Calculated properties

MACE-MPA-0 (machine-learned potential) run on WTiO4 [P21212] finished: cell volume (Z = 2) = 136.1 Å³, volume per atom = 11.34 Å³
hybrid DFT (HSE06) run on tetragonal TaNiGa [I4mm] finished: cell volume = 83.96 Å³, number of atoms in the cell = 6
r²SCAN+rVV10 run on MgZn2-type YRu2 finished: cell volume (12 atoms) = 209.4 Å³, volume per atom = 17.45 Å³
DFT (PBEsol) run on tetragonal ordered Mg0.5Zn0.5S [P4/mmm] finished: cell volume = 66.35 Å³, number of atoms in the cell = 4
DFT (r2SCAN) run on monoclinic LiCaCl3 [C2/c] finished: cell volume = 1005 Å³, number of formula units Z = 8
PBE+D3(BJ) run on Ga4Se3S [P3m1] finished: cell volume = 190.3 Å³, number of formula units Z = 1, volume per atom = 23.79 Å³
DFT (PBEsol) run on tetragonal InGa2BN4 [P-4m2] finished: cell volume (8 atoms) = 85.42 Å³, volume per atom = 10.68 Å³
rev-vdW-DF2 run on rhombohedral ZnSnS3 [R-3] finished: cell volume (hexagonal axes, Z = 6) = 646.3 Å³
r²SCAN+U run on triclinic Mn3Sb2O6 [P1] finished: cell volume (11 atoms) = 190.6 Å³
DFT (r2SCAN) run on orthorhombic YMnV2O6 [Pmc21] finished: cell volume = 210.8 Å³, number of atoms in the cell = 20
DFT (r2SCAN) run on orthorhombic CeNi5Sb3 [Cmcm] finished: cell volume (36 atoms) = 627.1 Å³
hybrid DFT (HSE06) run on cubic V6AlSn [Pm-3] finished: cell volume = 112.9 Å³, number of atoms in the cell = 8
PET-OMAD-S (machine-learned potential) run on monoclinic InAl2AsBi2 [Cm] finished: cell volume = 363.4 Å³, number of atoms in the cell = 12
DFT (r2SCAN) run on orthorhombic Cs2PtIrO4 [Amm2] finished: cell volume (Z = 2) = 398.4 Å³
DFT (r2SCAN) run on monoclinic ordered Cu5Sn0.5Ge0.5 [C2/m] finished: cell volume (24 atoms) = 302.7 Å³, volume per atom = 12.61 Å³
PET-OMat-S (machine-learned potential) run on hexagonal ScAuSi [P-6m2] finished: cell volume = 107.5 Å³, number of atoms in the cell = 6
DFT (r2SCAN) run on rhombohedral K3Tl3ZnF8 [R-3m] finished: cell volume (hexagonal axes) = 902.2 Å³, number of atoms in the cell = 45
DFT (r2SCAN) run on cubic Li2HoSb [Fm-3m] finished: cell volume (Z = 4) = 306.4 Å³, volume per atom = 19.15 Å³
DFT (r2SCAN) run on cubic Zr3MnN [Pm-3m] finished: cell volume (Z = 1) = 89.25 Å³
DFT (r2SCAN) run on Ba2CaBi2 [Cmc21] finished: cell volume (Z = 4) = 886.4 Å³, volume per atom = 44.32 Å³
DFT (r2SCAN) run on cubic ordered VW0.5Mo0.5 [F-43m] finished: cell volume = 231.5 Å³, number of atoms in the cell = 16, volume per atom = 14.47 Å³
hybrid DFT (HSE06) run on tetragonal WRu [P4/nmm] finished: cell volume (Z = 4) = 117.4 Å³
LAK run on delta-WN [P-6m2] finished: cell volume = 20.66 Å³, number of formula units Z = 1, volume per atom = 10.33 Å³
hybrid DFT (HSE06) run on tetragonal Zr4PdLi [P4/mmm] finished: cell volume = 124.0 Å³, number of atoms in the cell = 6